Computed values

crystal & space group & case & functional & result \\
\hline
(11$\bar{2}$0) trigonal KLi$_2$AcBi$_2$ surface & P$\bar{3}$m1 & 4.9 Å film & r2SCAN & surface electron affinity χ 2.3 eV \\
trigonal Ba$_3$Hf$_2$SnO$_9$ & P$\bar{3}$m1 & - & HISS+SOC & calculated minimum direct band gap 6.999 eV \\